DFT results

tetragonal Ti<sub>3</sub>NiH<sub>4</sub> (P4/mmm), element: H | a learned potential, harmonic, on a structure that the potential relaxed and DFT didn't | wavenumber of the lowest-lying q = 0 optical phonon computed with an ML potential (negative for an unstable mode) 142 cm-1 | maximum phonon frequency at Γ from a machine-learned interatomic potential (no NAC) 1392 cm-1 | lowest cell-doubling zone-boundary phonon frequency (MLIP, imaginary modes shown as negative) -40 cm-1 | wavenumber of the largest imaginary mode from a machine-learned force field (written as negative, 0 if absent) -51 cm-1 | highest phonon wavenumber calculated with a machine-learning force field 1417 cm-1